Calculated properties

NiSe4 (P2_1/c)
functional: r²SCAN+rVV10
resistivity × MFP, worst axis: 58.0 ×10⁻¹⁶ Ω m²
spin polarization of the current: 30 %

La2Ir2AsPO2 (P4mm)
functional: r2SCAN
resistivity × MFP, worst axis: 427 ×10⁻¹⁶ Ω m²

URu4B4 (I4_1/acd)
functional: r2SCAN
resistivity × MFP, worst axis: 695 ×10⁻¹⁶ Ω m²

Tl3CoBr6 (Cmc2_1)
functional: r²SCAN+U+rVV10
resistivity × MFP, worst axis: 133 ×10⁻¹⁶ Ω m²
spin polarization of the current: 38 %

CaNiAl3 (I4mm)
functional: r2SCAN
resistivity × MFP, worst axis: 11.5 ×10⁻¹⁶ Ω m²

Mg2CuAu4Sn (R-3m)
functional: r2SCAN
resistivity × MFP, worst axis: 12.1 ×10⁻¹⁶ Ω m²

Ce2AuSi3 (P-6m2)
functional: r2SCAN
resistivity × MFP, worst axis: 33.5 ×10⁻¹⁶ Ω m²

Ca2Au3In4Ge2 (Cmmm)
functional: r2SCAN
resistivity × MFP, worst axis: 28.4 ×10⁻¹⁶ Ω m²

Y5AuGa2 (I4/mcm)
functional: r2SCAN
resistivity × MFP, worst axis: 44.1 ×10⁻¹⁶ Ω m²

Cs3Ru2As3 (P2_1/m)
functional: r²SCAN+rVV10
resistivity × MFP, worst axis: 99.8 ×10⁻¹⁶ Ω m²

WMo3 (Cm)
functional: r2SCAN
resistivity × MFP, worst axis: 8.86 ×10⁻¹⁶ Ω m²

Zr2NiC (Cmcm)
functional: r2SCAN
resistivity × MFP, worst axis: 36.9 ×10⁻¹⁶ Ω m²

Ba2Mg2Zn3 (C2/m)
functional: r2SCAN
resistivity × MFP, worst axis: 27.4 ×10⁻¹⁶ Ω m²

Y5Si3C (P6_3/mcm)
functional: r2SCAN
resistivity × MFP, worst axis: 65.1 ×10⁻¹⁶ Ω m²

Sr3Rh6As5 (Pmmn)
functional: r2SCAN
resistivity × MFP, worst axis: 127 ×10⁻¹⁶ Ω m²

Sr2Pt2Sn (Immm)
functional: r2SCAN
resistivity × MFP, worst axis: 82.3 ×10⁻¹⁶ Ω m²

SrAgIn2 (Cmcm)
functional: r2SCAN
resistivity × MFP, worst axis: 28.6 ×10⁻¹⁶ Ω m²

In (Cmce)
functional: r2SCAN
resistivity × MFP, worst axis: 62.5 ×10⁻¹⁶ Ω m²

Mg6PdAu5 (Immm)
functional: r2SCAN
resistivity × MFP, worst axis: 10.8 ×10⁻¹⁶ Ω m²

diiron boride (Fe2B) (Fddd)
functional: r2SCAN
resistivity × MFP, worst axis: 18.0 ×10⁻¹⁶ Ω m²
spin polarization of the current: 38 %

Sc2Ni2Sn (Cmmm)
functional: r2SCAN
resistivity × MFP, worst axis: 21.1 ×10⁻¹⁶ Ω m²

V3GaC (Cmcm)
functional: r2SCAN
resistivity × MFP, worst axis: 28.3 ×10⁻¹⁶ Ω m²

SrAu3In4 (P4/mmm)
functional: r2SCAN
resistivity × MFP, worst axis: 23.1 ×10⁻¹⁶ Ω m²

Pa3Ru2RhGa3 (P-62m)
functional: r2SCAN
resistivity × MFP, worst axis: 32.6 ×10⁻¹⁶ Ω m²